HSE12 gives NaAlSiSe<sub>4</sub> [I-4, #82] a cell volume (Z = 2) of 369.4 Å³ and a volume per atom of 26.38 Å³.

PET-OMat-S (machine-learned potential) gives V<sub>4</sub>PdZn [P4/mmm, #123] a volume of the unit cell of 83.34 Å³ and a number of formula units Z of 1.

r²SCAN predicts that In2Ga2P3Bi [Cmm2] has a cell volume (16 atoms) of 409.4 Å³.

r²SCAN predicts that CdMg<sub>2</sub>ZnS<sub>3</sub>Se [Cm, #8] has a cell volume of 372.4 Å³, a number of formula units Z of 2 and a volume per atom of 23.27 Å³.

mBEEF predicts that Ir3Te8 [R-3] has a cell volume V (hexagonal axes, Z = 3) of 792.8 Å³.

MS2 gives Cu2ZnSnS4 [I-4] a cell volume (16 atoms) of 319.0 Å³.

GGA-PBEsol predicts that CsTi<sub>2</sub>Sb<sub>2</sub>H [P4/mmm, #123] has a unit cell volume of 143.8 Å³ and a number of formula units Z of 1.

rev-vdW-DF2 predicts that rock-salt PbTe [Fm-3m] has a unit cell volume of 276.9 Å³ and a number of formula units Z of 4.

r²SCAN gives CuNb<sub>2</sub>O<sub>6</sub> (copper niobate) [I4<sub>1</sub>/amd, #141] a volume of the conventional unit cell (Z = 4) of 455.4 Å³.

PET-MAD-S 1.6 (machine-learned potential) predicts that ordered Ta<sub>0.5</sub>Nb<sub>0.5</sub>W<sub>0.5</sub>Mo<sub>0.5</sub> [Cmmm, #65] has a volume of the unit cell (16 atoms) of 269.9 Å³.

r²SCAN gives Mg<sub>5</sub>Ge<sub>2</sub>Te<sub>2</sub> [Cmce, #64] a unit-cell volume (Z = 4) of 799.2 Å³.

GGA-PBEsol gives Ti<sub>2</sub>TaAlIr<sub>4</sub>Co<sub>8</sub> [Fmm2, #42] a volume of the conventional unit cell (Z = 4) of 779.4 Å³ and a volume per atom of 12.18 Å³.

LDA gives SnPbTe<sub>2</sub> [P4/mmm, #123] a unit-cell volume of 125.0 Å³, a number of atoms in the cell of 4 and a volume per atom of 31.24 Å³.

r²SCAN gives CuScHfSe4 [Imma] a volume of the unit cell of 646.5 Å³, a number of atoms in the cell of 28 and a volume per atom of 23.09 Å³.

GGA-PBEsol predicts that RbK3AuICl2 [Pm] has a cell volume of 288.7 Å³, a number of atoms in the cell of 8 and a volume per atom of 36.09 Å³.

r²SCAN predicts that CaNb<sub>2</sub>O<sub>6</sub> (calcium metaniobate) [Pbcn, #60] has a unit cell volume (Z = 4) of 452.5 Å³ and a volume per atom of 12.57 Å³.

LDA predicts that anatase TiO2 [I41/amd] has a conventional cell volume (Z = 4) of 132.8 Å³.

PET-OMAD-S (machine-learned potential) gives LiTlSe<sub>2</sub> [I-42d, #122] a unit cell volume of 428.1 Å³, a number of atoms in the cell of 16 and a volume per atom of 26.76 Å³.

rVV10 gives B2 ScRu a cell volume (2 atoms) of 33.64 Å³.

GGA-PBE gives Fe<sub>3</sub>Co<sub>4</sub>Ni<sub>2</sub>Ge<sub>3</sub> [P-3m1, #164] a cell volume V of 142.1 Å³ and a number of atoms in the cell of 12.

r²SCAN predicts that Zr<sub>3</sub>Ge<sub>3</sub>N<sub>8</sub> [R3, #146] has a unit cell volume (hexagonal axes) of 537.4 Å³ and a number of formula units Z of 3.

TM gives Pt<sub>5</sub>Ag<sub>3</sub> [R-3m, #166] a unit cell volume (hexagonal axes, Z = 3) of 372.1 Å³ and a volume per atom of 15.51 Å³.

HSE12s gives ordered Ag<sub>2</sub>In<sub>0.5</sub>Ga<sub>0.5</sub> [Cmcm, #63] a unit-cell volume (24 atoms) of 445.0 Å³.

HSEsol predicts that cubic copper nitride has a volume of the conventional unit cell (Z = 1) of 53.80 Å³.

rev-vdW-DF2 predicts that K<sub>2</sub>SnGeF<sub>6</sub> [R3, #146] has a cell volume (hexagonal axes) of 577.2 Å³ and a number of formula units Z of 3.

GGA-PBEsol gives Ti<sub>4</sub>N<sub>3</sub>O [Cmmm, #65] a cell volume (16 atoms) of 150.5 Å³.

LDA predicts that α′-Ag<sub>3</sub>In has a conventional cell volume of 69.42 Å³, a number of atoms in the cell of 4 and a volume per atom of 17.35 Å³.

r²SCAN predicts that Ca4Ru6O19 [I23] has a unit cell volume of 746.5 Å³ and a number of formula units Z of 2.

vdW-DF3-opt2 predicts that khatyrkite (copper dialuminide) has a volume of the unit cell of 176.8 Å³ and a number of formula units Z of 4.

optB88-vdW gives AuAs [I4/mmm, #139] a cell volume of 165.7 Å³ and a number of atoms in the cell of 8.

r²SCAN gives W<sub>9</sub>Si [P4/nmm, #129] a volume of the conventional unit cell of 310.6 Å³ and a number of formula units Z of 2.

PET-OMat-S (machine-learned potential) predicts that Cr5Mn [Cmmm] has a unit cell volume of 137.8 Å³ and a number of atoms in the cell of 12.